Calculations on Cl on O's site in AgPtO2 in P2/m (site 2n at 0.41 0.5 0.77, in equilibrium with the phases into which the crystal would decompose) with r²SCAN with HSE06 band edges yield an energy of defect formation with the Fermi level at the gap centre of 2.10 eV.